## SnBi2PbO6 (space group R-3, No. 148), Sn_Bi^× center, 40-atom cell, from the pure elements
AM05 results
remark: doubtful: the cells may differ in a second way, such as a distortion that only some of them made, so their differences needn't come from the stated change
defect formation energy: 0.5 eV

## CdCu2GeTe3S (space group Cm, No. 8), V_Cu^× center, Cu-rich
r2SCAN+rVV10 results
defect formation energy: 0.1 eV

## GaCu2AgS4 (space group Pmn2_1, No. 31), V_Cu^× center, 32-atom cell, from the pure elements
HSE06 results
remark: doubtful: it includes the strain energy of another functional's geometry
defect formation energy: 2.5 eV

## NbTi3Ge8 (space group C222, No. 21), V_Ge^× center (next to 5 Ge, 1 Nb and 4 Ti), 24-atom cell, from the pure elements
rev-vdW-DF2 results
remark: doubtful: it includes the strain energy of another functional's geometry
defect formation energy: 1.4 eV

## AlSc3N2 (space group P6_3/mmc, No. 194), V_Al^× center, Al-rich
r²SCAN results
defect formation energy: 2.0 eV

## RhNb7 (space group R-3m, No. 166), H_i^× center, 32-atom cell, Nb-rich
HSE06 results
remark: doubtful: it includes the strain energy of another functional's geometry
defect formation energy: -0.4 eV

## AuAl7 (space group Fm-3m), neutral C interstitial, 64-atom cell, Au-rich
PET-OMat-S (machine-learned potential) results
defect formation energy: 0.9 eV

## BiLaRb2Se4 (space group P2/m, No. 10), V_Rb^× center (site 2 of 2), 32-atom cell, from the pure elements
LDA results
remark: doubtful: it includes the strain energy of another functional's geometry
defect formation energy: 3.6 eV

## weberite GaCuNa2F7, V_Na^× center, site 4e at 0 0.23 0.25, Na-rich
r²SCAN results
defect formation energy: 4.1 eV

## YSeO4F (space group C2/m, No. 12), V_Se^× center, Se-rich
r²SCAN results
defect formation energy: 6.0 eV

## SnAg2La5 (space group I4/mcm, No. 140), V_Sn^× center, 32-atom cell, from the pure elements
mBEEF results
remark: doubtful: it includes the strain energy of another functional's geometry
defect formation energy: 3.0 eV

## SnAuCu (space group I4/mmm, No. 139), V_Au^× center, Au-rich
r²SCAN results
remark: ends as Cu on Au's site beside a vacancy of Cu
defect formation energy: 0.5 eV